Computed values

DFT-LDA gives indium hafnium carbide (In2HfC) in P63/mmc (remark: without LO-TO splitting) a highest-frequency Γ mode without LO–TO splitting of 400 cm-1.
MACE-MPA-0 (machine-learned potential) gives indium yttrium telluride (InYTe2) in Cccm (remark: without LO-TO splitting) a highest-frequency Γ mode without LO–TO splitting of 134 cm-1.
r²SCAN predicts that BaO6SiTe in P-31c (remark: without LO-TO splitting) has a highest-frequency Γ mode without LO–TO splitting of 815 cm-1.
r2SCAN+rVV10 predicts that Sc2Te3 in Fddd (remark: without LO-TO splitting) has a highest-frequency Γ mode without LO–TO splitting of 254 cm-1.
GFN1-xTB (tight binding) gives C2N2Ti3V in Cmmm (remark: without LO-TO splitting) a highest-frequency Γ mode without LO–TO splitting of 590 cm-1.
GGA-PBEsol predicts that YMn2Ge2 in I4/mmm (remark: without LO-TO splitting) has a highest-frequency Γ mode without LO–TO splitting of 302 cm-1.
GGA-PBEsol predicts that SSe2Y2 in C2/m (remark: without LO-TO splitting) has a highest-frequency Γ mode without LO–TO splitting of 271 cm-1.
MACE-MPA-0 (machine-learned potential) predicts that cobalt gallium germanide (Co2GaGe) in Fm-3m (+4.5% biaxial strain in the (001) plane, other dimensions held) (remark: without LO-TO splitting) has a highest-frequency Γ mode without LO–TO splitting of 171 cm-1.
GGA-PBEsol predicts that ScLaPt2Al2 intermetallic in P-3m1 (at 8 GPa) (remark: without LO-TO splitting) has a highest-frequency Γ mode without LO–TO splitting of 356 cm-1.
r²SCAN predicts that strontium yttrium copper sulfide (SrYCuS3) in P21/m (remark: without LO-TO splitting) has a highest-frequency Γ mode without LO–TO splitting of 309 cm-1.
PET-OMat-S (machine-learned potential) gives Bi2OTe2 in Cmc21 (remark: without LO-TO splitting) a highest-frequency Γ mode without LO–TO splitting of 459 cm-1.
HSEsol gives rubidium gold chloride (Rb2AuCl) in Fm-3m (remark: without LO-TO splitting) a highest-frequency Γ mode without LO–TO splitting of 82 cm-1.
MACE-MPA-0 (machine-learned potential) predicts that ordered In0.75Ga0.25P0.5Sb0.5 in C2 (+3% biaxial strain in the (100) plane, other dimensions held) (remark: without LO-TO splitting) has a highest-frequency Γ mode without LO–TO splitting of 288 cm-1.
r²SCAN gives indium gallium phosphide (InGa2P3) in Cmc21 (+1.2% biaxial strain in the (100) plane) (remark: without LO-TO splitting) a highest-frequency Γ mode without LO–TO splitting of 373 cm-1.
PET-OMat-S (machine-learned potential) predicts that ordered Ba0.75Ca0.25Se in P4/mmm (remark: without LO-TO splitting) has a highest-frequency Γ mode without LO–TO splitting of 182 cm-1.
GGA-PBEsol gives MgAgCuIn intermetallic in F-43m (remark: without LO-TO splitting) a highest-frequency Γ mode without LO–TO splitting of 225 cm-1.
r²SCAN gives ordered Mg0.5Cd0.5S in Pna21 (remark: without LO-TO splitting) a highest-frequency Γ mode without LO–TO splitting of 351 cm-1.
r²SCAN gives indium gallium aluminum arsenide (InGaAl4As6) in P3m1 (remark: without LO-TO splitting) a highest-frequency Γ mode without LO–TO splitting of 382 cm-1.
HSE gives cobalt carbide (Co2C) in Pnnm (+1.2% uniaxial strain along [100]) (remark: without LO-TO splitting) a highest-frequency Γ mode without LO–TO splitting of 666 cm-1.
r²SCAN predicts that titanium boride (TiB) in Pnma (remark: without LO-TO splitting) has a highest-frequency Γ mode without LO–TO splitting of 773 cm-1.
r²SCAN gives LiSmEu2O4 in Pnma (remark: without LO-TO splitting) a highest-frequency Γ mode without LO–TO splitting of 644 cm-1.
r2SCAN+rVV10 predicts that C12H24Cl2CuMn2N4O8 in P-1 (remark: without LO-TO splitting) has a highest-frequency Γ mode without LO–TO splitting of 3423 cm-1.
r²SCAN predicts that Na3OPS3 in Cmc21 (remark: without LO-TO splitting) has a highest-frequency Γ mode without LO–TO splitting of 1043 cm-1.
HSE gives lanthanum palladium telluride (La2PdTe) in R-3m (remark: without LO-TO splitting) a highest-frequency Γ mode without LO–TO splitting of 129 cm-1.